Simulation summary

Q: What does r2SCAN-L give for HfSi (space group Fm-3m, cubic)?
A: The volume of the conventional unit cell (Z = 4) is 152.9 Å³.

Q: What does PET-OMAD-S (machine-learned potential) give for HfIrAgSn (space group I-4m2) (remark: doubtful: it relaxed to a cell whose proportions differ from the given one's by over 8%)?
A: The volume of the conventional unit cell is 141.0 Å³ and the number of formula units Z is 2.

Q: What does DFT (LDA) give for HgCd3Se2Te2 (space group Cmm2)?
A: The volume of the conventional unit cell is 484.2 Å³ and the number of formula units Z is 2.

Task: estimate the DFT-r2SCAN result for Cu$_{3}$SbSe$_{4}$ (space group Fmm2, orthorhombic).
Answer: volume of the conventional unit cell 724.8 Å³ and number of formula units Z 4

Task: estimate the DFT-r2SCAN result for KRh$_{3}$Pb$_{2}$ (space group P6/mmm, hexagonal).
Answer: volume of the conventional unit cell (Z = 1) 130.0 Å³

Task: estimate the DFT (LDA) result for MgAgGaTe$_{3}$ (space group Cm, monoclinic).
Answer: volume of the conventional unit cell (12 atoms) 368.0 Å³

Task: estimate the DFT-r2SCAN result for Li$_{3}$BiSe$_{4}$ (space group I-42m, tetragonal).
Answer: volume of the conventional unit cell 414.4 Å³ and number of formula units Z 2

Task: estimate the DFT-PBEsol result for Co$_{3}$Ge$_{2}$ (space group P-6m2, hexagonal).
Answer: volume of the conventional unit cell 62.28 Å³ and number of atoms in the cell 5